Simulation summary

Crystal, Space group, System, Theory, Remark, Formation energy [eV]
Mo₆MnTe₆, #12, "neutral molybdenum self-interstitial, 26-atom cell, μ_i = μ_i(pure element)", rVV10, not the ground state; doubtful, 2.22
Ni31MnO32, Pmmm, "neutral Ni vacancy, Ni-rich", r2SCAN+U, -, 1.62
Hf4S3Se4Te, Pm, "neutral Li interstitial, 24-atom cell, from the pure elements", rVV10, -, -1.43
ordered Ge₁.₇₅Si₀.₂₅C, #156, "neutral vacant carbon site (site 4 of 4), 36-atom cell, μ_i = μ_i(pure element)", PET-OMAD-S (machine-learned potential), -, 1.45
In4GaB2As7, Imm2, "neutral In vacancy (site 1 of 2), 28-atom cell, from the pure elements", DFT-r2SCAN, -, 2.78
Ba₂LaFeO₆, #225, "neutral oxygen self-interstitial, 30-atom cell, μ_i = μ_i(pure element)", DFT-r2SCAN, not the ground state, 1.13
CaFeNiSi₂, #119, "neutral silicon-on-iron antisite defect, 45-atom cell, μ_i = μ_i(pure element)", MACE-MPA-0 (machine-learned potential), -, 0.54
FeCo₂S₄, #141, "neutral vacant cobalt site, 28-atom cell, μ_i = μ_i(pure element)", DFT-r2SCAN, -, 1.70